NbPd₄Zn₅ (P4/mmm) by r2SCAN -> energy above hull 34 meV/atom, cohesive energy 3.50 eV/atom, states at Fermi level 0.30 per eV per atom, unenhanced Sommerfeld coefficient 7.1 mJ/(mol K²), density 9.80 g/cm³
Ag₂ZnGa (Imm2) by r2SCAN -> energy above hull 30 meV/atom, cohesive energy 2.52 eV/atom, states at Fermi level 0.25 per eV per atom, unenhanced Sommerfeld coefficient 2.36 mJ/(mol K²), density 8.97 g/cm³